formula  space group  system  method  remark  result
LaIrAsF  #129  -  r2SCAN meta-GGA  -  resistivity × MFP, worst axis 190 ×10⁻¹⁶ Ω m²
GaVI₄  #10  -  r2SCAN meta-GGA  -  T_ord (mean field) 329 K; Weiss temperature 326 K; magnon energy bandwidth 120 meV
Fe2NiAl  F-43m  -  r2SCAN meta-GGA  -  shortest Fe–Al distance 2.47 Å; Fe–Fe nearest-neighbor distance 2.47 Å; shortest Fe–Ni distance 2.47 Å
m-hafnium oxide  -  W incorporated on the Hf sublattice (WHf)  PBE0  some electrons of W_Hf(-3) may be the host's own  transition level ε(-/3-) measured from the VBM 5.93 eV
CsFeIrO₆  #149  -  r2SCAN+U  -  atomic volume 17.2 Å^3/atom
LiAu₄F₅  #79  (301)-oriented surface  r2SCAN+rVV10  -  surface energy γ 0.22 J/m²
AlSnSe  #166  hole transport  HSE06 with spin–orbit coupling  -  peak τ-scaled power factor σS²/τ at 300 K 5.3 ×10¹⁰ W/(m K² s)
VCo₇  #187  -  optB86b-vdW  doubtful  density of states within about 0.2 eV of the Fermi energy 0.997 states/eV per atom; spin polarization near EF -50.33 %; largest on-site spin moment 1.489 μ_B
Zr2Te3  C2/m  -  r2SCAN+rVV10  -  shear modulus G 35 GPa; Young's modulus (Y) 86 GPa
Ba₃AlO  #221  -  r2SCAN+rVV10  -  unscreened Drude plasma energy 2.81 eV; lowest plasmon energy 6.09 eV; solar energy absorption of an opaque layer 57 %; fraction of daylight transmitted by a 10-nm-thick film 46 %; average interband dielectric loss factor ε″ over the 800–2500 nm band 11
Y₂Mn₃Ge₄  #64  -  r2SCAN meta-GGA  -  yttrium 4d occupation number per atom 2.2; normalized first moment of the occupied Y 4d projected density of states about EF -2.72 eV; manganese 3d occupation number per atom 5.6; normalized first moment of the occupied Mn 3d projected density of states about EF -3.02 eV; germanium 4s occupation number per atom 1.5; normalized first moment of the occupied Ge 4s projected density of states about EF -8.86 eV
Ta2Ru4NiRh  P4/mmm  -  SevenNet-0 (machine-learned potential)  -  atomic volume 14.5 Å^3/atom